Calculated properties

* Sn3Si6C (space group Imm2): HSE12s unit cell volume (20 atoms) 431.5 Å³
* BeMn3Te4 (space group Cm): HSEsol conventional cell volume (16 atoms) 460.4 Å³